According to r2SCAN meta-GGA, rhombohedral Pb2Se3S [R-3m] has a unit cell volume (hexagonal axes) of 1041 Å³, a number of formula units Z of 6 and a volume per atom of 28.92 Å³.
According to SevenNet-0 (machine-learned potential), monoclinic CoNi3Ge2Si2 [Pm] has a unit cell volume of 101.8 Å³ and a number of formula units Z of 1.
At the DFT-LDA level, vulcanite CuTe [Pmmn] shows a unit cell volume (4 atoms) of 84.52 Å³ and a volume per atom of 21.13 Å³.
At the r2SCAN+rVV10 level, ZrIn2 [I41/amd] shows a unit cell volume of 524.4 Å³ and a number of formula units Z of 8.
At the DFT (PBEsol) level, Pt2In3Ga [P-4m2] shows a unit cell volume of 123.5 Å³ and a number of formula units Z of 1.
At the DFT (PBEsol) level, monoclinic GaBAsN [Cm] shows a unit cell volume (Z = 6) of 299.8 Å³.
According to rVV10, Bi2SeSTe [Cm] has a unit cell volume of 308.1 Å³ and a number of atoms in the cell of 10.
At the PET-OMat-S (machine-learned potential) level, Sc4SeTe2 [R-3m] shows a unit cell volume (hexagonal axes) of 517.3 Å³, a number of atoms in the cell of 21 and a volume per atom of 24.63 Å³.
At the DFT-LDA level, trigonal Hg3S2Se [P-3m1] shows a unit cell volume (Z = 1) of 123.9 Å³ and a volume per atom of 20.65 Å³.
According to PET-OMAD-S (machine-learned potential), tetragonal TaRh2Zn [I4/mmm] has a unit cell volume (Z = 2) of 114.3 Å³ and a volume per atom of 14.29 Å³.
At the r2SCAN meta-GGA level, MgAgCu [P4/nmm] shows a unit cell volume of 94.81 Å³ and a number of formula units Z of 2.
At the HSE12s level, trigonal FeMn2CoNi8 [P-31m] (remark: doubtful: the cell isn't fully relaxed) shows a unit cell volume of 159.5 Å³ and a number of atoms in the cell of 12.